- AlInPt2Zn4 (P-6m2): DFT (r2SCAN) unit-cell volume 132.1 Å³, number of formula units Z 1
- Be3Hg3S4Se2 (P3m1): PET-OMAD-S+D3(BJ) (machine-learned potential) unit-cell volume (Z = 1) 232.3 Å³
- AgSb (C2/m): DFT (r2SCAN) unit-cell volume 194.9 Å³, number of atoms in the cell 8, volume per atom 24.36 Å³
- CuScO2 (Fdd2): MACE-MPA-0 (machine-learned potential) unit-cell volume 524.6 Å³, number of atoms in the cell 32